CsLiMnTe₂ (space group I-4m2, tetragonal)
functional: LDA+U+SOC
remark: not the ground state
total spin moment per formula unit: 5.00 μB

SrLa2BeN3 (space group P4/mmm)
functional: DFT-PBEsol
total spin moment per formula unit: 0.00 μB